RuAsP (P2₁/c) / r²SCAN+rVV10 / unit-cell volume (Z = 4): 186.8 Å³
francium potassium silver phosphide (FrK₂Ag₃P₂) (R3̄m) / r²SCAN+rVV10 / cell volume V (hexagonal axes): 656.2 Å³ / number of formula units Z: 3
titanium nickel aluminum antimonide (Ti₂Ni₂AlSb) (I4̄2d) / DFT-r2SCAN / unit cell volume (24 atoms): 389.8 Å³ / volume per atom: 16.24 Å³
palladium cadmium arsenide (Pd₅CdAs) (P4/mmm) / DFT-r2SCAN / unit cell volume: 113.0 Å³ / number of formula units Z: 1 / volume per atom: 16.14 Å³
Nb₂O₃I₄ (C2/c) / r²SCAN+D4 / unit cell volume: 1014 Å³ / number of atoms in the cell: 36 / volume per atom: 28.18 Å³
hafnium vanadium germanide (Hf₂VGe₂) (P4/mbm) / r²SCAN+SOC / conventional cell volume (10 atoms): 171.4 Å³
magnesium zinc selenide (MgZn₃Se₄) (Pm) / BLYP+U+D4 / volume of the unit cell: 190.9 Å³ / number of formula units Z: 1
Ca₇MnZr₈(BO₃)₁₆ (R3̄) / DFT-r2SCAN / volume of the unit cell (hexagonal axes, 240 atoms): 2693 Å³ / volume per atom: 11.22 Å³
InGa₄BAs₆ (P3m1) / PET-MAD-S 1.6+D3(BJ) (machine-learned potential) / unit cell volume (Z = 1): 261.4 Å³
NbNi3 (P63/mmc) / HSEsol / volume of the conventional unit cell (Z = 2): 92.87 Å³
tetragonal AgI / r²SCAN+rVV10 / conventional cell volume (Z = 2): 124.3 Å³ / volume per atom: 31.08 Å³
Ti₂O₃(NO₃)₂ (C2/m) / r²SCAN+U+rVV10 / unit cell volume: 354.6 Å³ / number of formula units Z: 2
Y-Ni-Cu compound Y₃Ni₂Cu₉ (Immm) / DFT-r2SCAN / unit-cell volume (28 atoms): 424.2 Å³
rock-salt SnS / MACE-MPA-0 (machine-learned potential) / unit cell volume: 201.1 Å³ / number of atoms in the cell: 8 / volume per atom: 25.14 Å³
lead germanide (PbGe₉) (Cm) / PET-MAD-S 1.6 (machine-learned potential) / cell volume V (Z = 2): 496.7 Å³
Ge₃Si (P3m1) / PET-OMAD-S (machine-learned potential) / cell volume V: 175.7 Å³ / number of formula units Z: 2
PtTaNbTe6 (Cm) / r²SCAN+rVV10 / cell volume: 493.0 Å³ / number of atoms in the cell: 18
Cd6SeTe5 (R3) / DFT-PBEsol / conventional cell volume (hexagonal axes, 36 atoms): 1191 Å³
silver germanide (Ag₈Ge) (C2/m) / DFT-r2SCAN / volume of the unit cell: 311.3 Å³ / number of formula units Z: 2
strontium vanadium oxide (Sr₂V₂O₇) (C2/m) / DFT-PBEsol / unit cell volume: 357.0 Å³ / number of formula units Z: 2
nickel germanide (NiGe) (R3̄m) / SevenNet-0 (machine-learned potential) / unit-cell volume (hexagonal axes, Z = 3): 81.87 Å³
sodium lithium tantalum sulfide (Na₂LiTaS₄) (P4̄2m) / TM / unit cell volume (Z = 1): 276.1 Å³
CaAg₂GeS₄ (I4̄2m) / DFT-PBEsol / unit cell volume (Z = 2): 332.5 Å³
RuGa2 (Fddd) / PET-OMat-S+D3(BJ) (machine-learned potential) / unit cell volume (24 atoms): 335.8 Å³